Computed values

Formula & Space group & Method & Energy above hull [meV/atom] & Cohesive energy [eV/atom] & Density [g/cm³] & Formation energy with spin-orbit coupling [eV/atom] \\
\hline
BaAuSF & Cmme & r²SCAN & 0.0 & 4.60 & 7.18 & -2.272 \\